Computed values

Q: What does DFT-r2SCAN give for ordered Sr₁.₅Ca₀.₅Zn in P4/mmm (remark: metallic, and in good metals electrons carry most of the heat)?
A: The electronic thermal conductivity by Wiedemann Franz at 300 K is 23 W/(m K), the bulk over shear modulus is 1.43, the longitudinal sound speed is 3.47 km/s, the transverse sound speed is 2.09 km/s, the mean sound speed is 2.31 km/s, the Debye temperature is 209 K and the minimum lattice thermal conductivity is 0.39 W/(m K).